1. Hg₅MgO₆ (Cm): MACE-MPA-0 (machine-learned potential) unit cell volume (24 atoms) 417.8 Å³
2. InB4N3P2 (Cm): LDA unit cell volume 194.1 Å³, number of atoms in the cell 20, volume per atom 9.707 Å³
3. Mo2Ni (I4/mcm): HSE06 unit cell volume (12 atoms) 165.5 Å³, volume per atom 13.79 Å³
4. ZnKSb (P6̄m2): HSE06 unit cell volume (3 atoms) 96.30 Å³, volume per atom 32.10 Å³
5. Sn₂BaGe₂ (I4/mmm): mBEEF unit cell volume 283.7 Å³, number of atoms in the cell 10, volume per atom 28.37 Å³
6. SnTaBa₂O₆ (Fm3̄m): MACE-MPA-0 (machine-learned potential) unit cell volume (40 atoms) 615.1 Å³
7. Ti5Ni6Cu (Immm): MACE-MPA-0 (machine-learned potential) unit cell volume (Z = 2) 319.2 Å³
8. MgBa₃O₄ (P4/nmm): r2SCAN unit cell volume 291.5 Å³, number of atoms in the cell 16, volume per atom 18.22 Å³
9. Ca₂SiSe₄ (Pnma): r2SCAN+rVV10 unit cell volume (28 atoms) 780.9 Å³
10. GeSi₅C₆ (Pmm2): WC unit cell volume 127.9 Å³, number of atoms in the cell 12
11. MoCoAl4 (R-3m): PET-OMat-S (machine-learned potential) (remark: doubtful: it relaxed to a cell whose proportions differ from the given one's by over 8%) unit cell volume (hexagonal axes, Z = 3) 293.8 Å³
12. PdZr₂Si₂ (Immm): PBEsol unit cell volume 166.4 Å³, number of formula units Z 2
13. Ga₂BeO₄ (I4̄2d): r2SCANh unit cell volume 279.4 Å³, number of formula units Z 4
14. Rb2Cu2TiSe4 (P42/mcm): r2SCAN+rVV10 unit cell volume (Z = 2) 452.5 Å³
15. Cr₂SrBa₂O₈ (P1): r2SCAN+U unit cell volume 196.3 Å³, number of atoms in the cell 13
16. AlLuY₂O (P4/mmm): MACE-MPA-0 (machine-learned potential) unit cell volume (Z = 1) 105.4 Å³
17. BaRhAgAs2 (I-4m2): PBE unit cell volume 229.1 Å³, number of formula units Z 2
18. Ga₅InBa₄Si₂ (Imm2): r2SCAN+D3(BJ)-ATM unit cell volume 682.7 Å³, number of formula units Z 2
19. Pd₂Pt₃ (R3̄m): EAM (force field) unit cell volume (hexagonal axes) 222.1 Å³, number of atoms in the cell 15, volume per atom 14.81 Å³
20. HgZnTe₂ (R3m): LDA+U unit cell volume (hexagonal axes) 362.1 Å³, number of formula units Z 3, volume per atom 30.18 Å³
21. Ni₂YbGeP (I4mm): r2SCAN unit cell volume (Z = 2) 147.7 Å³
22. LiNbO3-type ZnSnO3 (R3c): r2SCAN unit cell volume (hexagonal axes, 30 atoms) 337.2 Å³
23. NbCu2 (P6/mmm): r2SCAN unit cell volume 40.47 Å³, number of atoms in the cell 3
24. Sc₇Pb₂N₆ (P6₃/mmc): r2SCAN+rVV10 unit cell volume (Z = 2) 423.6 Å³